Simulation summary

| Formula | Symmetry | Functional | Remark | m_e* [m_e] |
|---|---|---|---|---|
| Pb₅CdSn₂Se₈ (lead cadmium tin selenide) | #8 | N12 | doubtful | 0.18 |
| Mg4GeSe3S2 | Cm | DFT (PBEsol) | doubtful | 0.14 |
| KIrO2 | P63/mmc | HLE16 | doubtful | 8.11 |
| Li2Ca(CO3)2 | R-3 | r2SCAN+rVV10 | - | 2.40 |
| Sr₂CaMgO₄ (strontium calcium magnesium oxide) | #65 | HLE16 | doubtful | 0.46 |
| LaHfSbO6 | P-31c | r2SCAN meta-GGA | - | 0.70 |
| Cs₃TlCo₂F₈ (cesium thallium cobalt fluoride) | #164 | r2SCAN+U | - | 8.20 |
| CsMn₂SnCl₈ (cesium manganese tin chloride) | #147 | r2SCAN+U+rVV10 | - | 0.75 |
| In₂Se₂S | #8 | r2SCAN+D3(BJ) | - | 0.14 |
| ZnHgSn2O6 | R3 | mBJ | - | 0.24 |
| KHg₂O₂I | #180 | r2SCAN+rVV10 | - | 0.54 |
| InCdBiBr4Cl2 | C2 | r2SCAN+SOC | - | 1.04 |